Simulation summary

At the r2SCAN+rVV10 level, Ca₂SnS₄ (Ama2) shows a net spin moment of 0.00 μB/atom.
At the optB88-vdW level, InGaPSb (P4mm) (keeping the InGaAsSb lattice) shows a density of electronic states g(E) within roughly 0.2 eV on either side of the Fermi level of 0.416 states/eV per atom and an average electron speed at the Fermi level of 7.084 10⁵ m/s.
At the r2SCAN level, Cs4PdGa5 (I4mm) shows an α_sol (flat surface) of 54 %, a localised surface plasmon Q factor (−ε1/ε2) for 633 nm light of 0.08, a reflectivity at 633 nm of 55 %, a T_vis (daylight, 10 nm thick film) of 31 %, a reflectance difference between polarizations at 633 nm of 2 points and an avg. imaginary dielectric constant from band-to-band transitions (800–2500 nm) of 9.0.
According to r2SCAN, LiYSi (P6̄m2) has a net spin moment of 0.16 μB/atom.
According to PBEsol, LiSr2Mg7P2 (P4/nmm) (wavelength: 532, thickness: 10) has a colour coordinate b* of 13, a chroma √(a*² + b*²) of 13, an α_sol (flat surface) of 27 %, a T_vis (daylight, 10 nm thick film) of 44 %, a hyperbolic window width ΔE of 0.02 eV and a reflectance difference between polarizations at 532 nm of 7 points.
At the HSE06 level, TlAg3TiSe4 (P-43m) shows a calculated minimum direct energy gap of 2.69 eV.
At the r2SCAN+rVV10 level, K2Ag4Se3 (C2/m) shows a formation energy per atom of -0.61 eV atom⁻¹.
Measurements on Rb2SiF6 (Fm-3m) find a density of 3.3383 g/cm³ (293 K). At the r2SCAN level, Rb₂SiF₆ (P3̄m1) shows a mass density of 3.87 g/cm³, an energy relative to the most stable decomposition products of 7 meV per atom and an energy of cohesion of 4.68 eV atom⁻¹.